trigonal Ti3FeCo2 [P-3m1]; r2SCAN; shear modulus 90.0 GPa; Young's modulus 225 GPa; Poisson ratio 0.25; density 6.62 g/cm³; hydrostatic bulk modulus 152 GPa; universal anisotropy index 0.02
M-LiTa3O8; r2SCAN; shear modulus 69.2 GPa; Young's modulus 174 GPa; Poisson ratio 0.26; density 8.19 g/cm³; hydrostatic bulk modulus 119 GPa; universal anisotropy index 0.12
tetragonal Sr2ZnBi5 [I4mm]; r2SCAN+rVV10; shear modulus 12.1 GPa; Young's modulus 31.5 GPa; Poisson ratio 0.30; density 8.61 g/cm³; hydrostatic bulk modulus 26.2 GPa; universal anisotropy index 1.0
Li4Ge3SiO10 [P1]; r2SCAN; shear modulus 34.6 GPa; Young's modulus 87.3 GPa; Poisson ratio 0.26; density 3.23 g/cm³; hydrostatic bulk modulus 57.5 GPa; universal anisotropy index 0.59; vs observed: Li2(Si0.25Ge0.75)2O5 (alloy, orthorhombic, Aem2): density 3.27 g/cm³ (single crystal, X-ray density)
monoclinic ScGaAl2O6 [C2/c]; r2SCAN; shear modulus 85.6 GPa; Young's modulus 222 GPa; Poisson ratio 0.30; density 4.14 g/cm³; hydrostatic bulk modulus 179 GPa; universal anisotropy index 0.48
ferroelectric CsH2AsO4; r2SCAN; shear modulus 9.3 GPa; Young's modulus 24.6 GPa; Poisson ratio 0.33; density 3.55 g/cm³; hydrostatic bulk modulus 23.4 GPa; universal anisotropy index 4.8; vs observed: CsH2AsO4 (I-42d): density 3.53 g/cm³ (single crystal)
monoclinic Cs2GaH3P4O14 [P2_1/c]; r2SCAN; shear modulus 17.2 GPa; Young's modulus 43.4 GPa; Poisson ratio 0.26; density 3.36 g/cm³; hydrostatic bulk modulus 28.8 GPa; universal anisotropy index 0.84
orthorhombic La5SbSe4 [Immm]; r2SCAN+rVV10; shear modulus 36.1 GPa; Young's modulus 92.5 GPa; Poisson ratio 0.28; density 6.38 g/cm³; hydrostatic bulk modulus 70.9 GPa; universal anisotropy index 2.6
orthorhombic K2Ag2HfTe4 [C222]; r2SCAN+rVV10; shear modulus 9 GPa; Young's modulus 24 GPa
CuMnSbS4 [Imma]; r2SCAN; shear modulus 28.9 GPa; Young's modulus 77.0 GPa; Poisson ratio 0.33; density 4.45 g/cm³; hydrostatic bulk modulus 76.1 GPa; universal anisotropy index 1.3
trigonal CsScHf3Zr8N16 [P-3m1]; r2SCAN; shear modulus 24 GPa; Young's modulus 62 GPa
TaVO5 [Pnma]; r2SCAN; shear modulus 48 GPa; Young's modulus 127 GPa